First-principles data

According to vdW-DF-C09, the mercury zinc telluride HgZn2Te3 (I-4m2, no. 119) has a volume of the conventional unit cell (12 atoms) of 375.4 Å³.
At the PBEsol level, gallium monoxide (P4_12_12, no. 92) shows a unit-cell volume of 257.8 Å³ and a number of formula units Z of 8.
At the r²SCAN level, Hf3Se4 (P63/m) shows a unit cell volume (Z = 2) of 340.6 Å³.
According to r²SCAN, the Sr-Au-Ga compound SrAu3Ga2 (P6/mmm, no. 191) has a volume of the conventional unit cell of 123.8 Å³ and a number of formula units Z of 1.
According to PBEsol, the Sc-Pd-Ag compound Sc2Pd2Ag (P4/mbm, no. 127) has a conventional cell volume (10 atoms) of 179.2 Å³.
At the PET-MAD-S 1.6 (machine-learned potential) level, Sn2CGe (R3m, no. 160) shows a volume of the unit cell (hexagonal axes, 24 atoms) of 524.4 Å³.
According to r2SCAN+rVV10, the U-Co-Ni-In compound UCo2Ni2In (Imm2, no. 44) has a unit cell volume of 163.3 Å³ and a number of formula units Z of 2.
At the rev-vdW-DF2 level, RbOsOBr4 (C2/m, no. 12) shows a cell volume of 365.8 Å³, a number of formula units Z of 2 and a volume per atom of 26.13 Å³.
According to r²SCAN, the Tb-Au-Cd compound TbAu3Cd3 (Fmm2, no. 42) has a unit-cell volume of 568.4 Å³ and a number of atoms in the cell of 28.
At the r2SCAN+D3(BJ) level, the magnesium vanadium aluminum carbide MgV4AlC2 (P-6m2, no. 187) shows a conventional cell volume (Z = 1) of 98.19 Å³ and a volume per atom of 12.27 Å³.
According to r²SCAN, CaMg7Si8As16 (P1, no. 1) has a unit-cell volume of 761.9 Å³ and a number of formula units Z of 1.
According to MACE-MPA-0 (machine-learned potential), NaLiMnBr2Cl2 (Pm, no. 6) has a cell volume of 352.2 Å³ and a number of formula units Z of 2.